Computed values

compound  space group  case  functional  remark  result  experiment
Ba2Ca(BO3)2  R-3m  -  DFT (r2SCAN)  -  convex hull distance ΔE_hull 5 meV per atom; cohesive energy E_c 6.33 eV/atom; density ρ 4.72 g/cm^3  -
CSe2  Pa-3  -  vdW-DF2  -  cell volume per atom 20.4 A^3/atom  -
Sr2MgTeO6  C2/m  substitutional Se on the O site (SeO) (5-fold site), 1 in every 24 substituted  DFT (r2SCAN)  -  theoretical maximum bandgap in the neighbourhood of the Fermi energy 2.741 eV; theoretical HOMO-LUMO energy gap ΔE_HL 2.741 eV  -
MnNi3Pt12  P4/mmm  -  DFT (r2SCAN)  -  density of states at the Fermi energy including spin-orbit interaction 1.19 per eV per atom; cohesive energy with SOC 5.09 eV/atom  -
KNa3Al4Si4O16  P21  -  hybrid DFT (HSE06)  -  Heyd–Scuseria–Ernzerhof (HSE06) bulk modulus B 49 GPa; G_HSE06 43 GPa; Young's modulus E from the HSE06 hybrid functional 100 GPa  KNa3Al4Si4O16 (nepheline, hexagonal, P63): bulk modulus = 49.3 GPa (298 K, adiabatic, Hill average from measured single-crystal stiffnesses, ultrasonic pulse); KNa3Al4Si4O16 (nepheline, P63): shear modulus = 30.7 GPa (298 K)
La3PtO7  Cmcm  -  DFT (r2SCAN)  -  Pugh's ductility index (B/G) 2.20; longitudinal sound velocity 5.12 km s⁻¹; transverse acoustic velocity 2.72 km s⁻¹; mean sound velocity v_m 3.04 km s⁻¹; T_D 371 K; κ_min 0.99 W m⁻¹ K⁻¹  -
Y8Co5  P21/c  -  DFT (r2SCAN)  -  ⟨q_Bader⟩(Y) 1.19 e; ⟨q_Bader⟩(Co) -1.90 e  -
Sr2AlV11O22  Amm2  -  r²SCAN+U  -  theoretical band-gap energy 0.35 eV  -
Ga2Se5  I4/m  -  hybrid DFT (HSE06)  -  theoretical band-gap energy 2.28 eV  -
AuCu2  Cmcm  -  DFT-PBEsol  -  density of states within about 0.4 eV of the Fermi energy 0.289 states/eV per atom  -
Pb2ZnNpO6  P2_1/c  -  r²SCAN+U  -  convex hull distance ΔE_hull 52 meV per atom; density ρ 9.66 g/cm^3  -
beta-Si3N4  P63/m  interstitial P, in the growth that favours it most  r²SCAN with HSE06 band edges  -  ΔE_f(q = +1) with the Fermi energy at the VBM 3.80 eV; ΔE_f(q = 0) with the Fermi energy at the VBM 5.98 eV; ΔE_f(q = -1) with the Fermi energy at the VBM 9.19 eV; ΔE_f(q = -2) with the Fermi energy at the VBM 13.55 eV; ΔE_f(q = -3) with the Fermi energy at the VBM 17.91 eV  -
Sr2RhIrSn4  Amm2  -  DFT (r2SCAN)  -  V_zz(Rh) -3.36 ×10²¹ V/m²  -
YIr/AlGaN2(0001) Schottky contact  -  -  r²SCAN with HSE06 band edges  this method failed its lab check  Schottky barrier to the conduction band 0.97 eV; Schottky barrier to the valence band 3.21 eV  -
MgBeSn2P2As2  P1  (001)-plane biaxial strain: +1%  DFT (r2SCAN)  -  theoretical direct gap E_g,dir 1.128 eV  -
BaO  P4_2/mnm  -  HISS+SOC  -  theoretical direct gap E_g,dir 3.713 eV  BaO (NaCl type, Fm-3m): smallest direct gap = 3.98 eV (single crystal, 2 K, direct gap at X point)